Calculated properties

- Zr3GeN2 (space group P63/mmc), interstitial beryllium (Be_i): DFT-r2SCAN binding energy (BE) of one additional Be atom -0.39 eV, relaxation volume Ω_rel of an interstitial beryllium atom 5.1 Å^3, change in total magnetic moment of the cell on adding one Be atom 0.00 Bohr magnetons